Calculated properties

| Crystal | Space group | Functional | Result |
|---|---|---|---|
| Ca3Al2Ti3O12 | Ia-3d | GGA-PBEsol | unit-cell volume 1854 Å³; number of formula units Z 8 |
| Pt1 Ta1 | No. 129 | GGA-PBEsol | unit-cell volume 65.74 Å³; number of formula units Z 2 |
| BaAu2VSe4 | I222 | r2SCAN+rVV10 | unit cell volume (Z = 2) 430.2 Å³; volume per atom 26.89 Å³ |
| Ga1 N1 Ti1 V1 | No. 164 | r²SCAN | volume of the unit cell (8 atoms) 97.60 Å³ |